Simulation summary

Calculations on the (01-18) facet of Na5Ag2Tl5 intermetallic in R-3m with r²SCAN (remark: perhaps lowered by a distortion) yield a γ_surf of 0.37 J/m^2.